{"formula": "monoclinic InBiF4", "sg": "C2/c", "xc": "PBEsol", "unit-cell volume [Å³]": 475.2, "number of formula units Z": 4}
{"formula": "tetragonal NbBiSr2O6", "sg": "I4/m", "xc": "MACE-MPA-0+D3(BJ) (machine-learned potential)", "unit-cell volume (20 atoms) [Å³]": 301.3}
{"formula": "monoclinic Ga2AlAg3O6", "sg": "C2/m", "xc": "MACE-MPA-0 (machine-learned potential)", "unit-cell volume [Å³]": 292.6, "number of formula units Z": 2, "volume per atom [Å³]": 12.19}
{"formula": "Hf3Ge", "sg": "P42/n", "xc": "r2SCAN+rVV10", "unit-cell volume (32 atoms) [Å³]": 641.3}
{"formula": "tetragonal Zn2Pd3Ti", "sg": "P4/mmm", "xc": "PBEsol", "unit-cell volume [Å³]": 84.81, "number of atoms in the cell": 6}
{"formula": "trigonal Ba3Ge4Si2", "sg": "P31m", "xc": "r2SCAN", "unit-cell volume [Å³]": 244.6, "number of atoms in the cell": 9}
{"formula": "rhombohedral NaBO2", "sg": "R-3c", "xc": "AM05", "unit-cell volume (hexagonal axes, 72 atoms) [Å³]": 809.3}
{"formula": "orthorhombic Ga2Al2Sb3P", "sg": "Cmm2", "xc": "HSE06", "unit-cell volume [Å³]": 427.6, "number of formula units Z": 2}
{"formula": "CsKCuBrCl6", "sg": "I-4m2", "xc": "r2SCAN", "unit-cell volume (Z = 2) [Å³]": 594.9}
{"formula": "trigonal Be2CaP2", "sg": "P-3m1", "xc": "PBEsol", "unit-cell volume [Å³]": 78.24, "number of formula units Z": 1}
{"formula": "monoclinic Ta2HfSe4", "sg": "C2/m", "xc": "PET-OMat-S (machine-learned potential)", "unit-cell volume [Å³]": 288.9, "number of atoms in the cell": 14}
{"formula": "monoclinic SiI2F2", "sg": "P2_1/m", "xc": "r2SCAN+D4", "unit-cell volume [Å³]": 338.2, "number of atoms in the cell": 10}
{"formula": "trigonal ZnGeN2", "sg": "P3m1", "xc": "PBE+D3", "unit-cell volume [Å³]": 47.76, "number of formula units Z": 1}
{"formula": "TaNbNiAl", "sg": "F-43m", "xc": "r2SCAN", "unit-cell volume [Å³]": 246.7, "number of formula units Z": 4}
{"formula": "tetragonal CoMo6", "sg": "I4/mmm", "xc": "MACE-MPA-0 (machine-learned potential)", "unit-cell volume (Z = 2) [Å³]": 210.4, "volume per atom [Å³]": 15.03}
{"formula": "tetragonal Ti2PbCaO6", "sg": "P4/mmm", "xc": "AM05", "unit-cell volume [Å³]": 118.2, "number of atoms in the cell": 10}